DFT results

## AgAu3GeSb3 (space group Pm-3m)
r²SCAN results
remark: doubtful: the cell and its end members may not have kept one structure
energy of mixing from Au4GeSb3 and Ag4GeSb3 in the Pm-3m structure: 3.101 meV/atom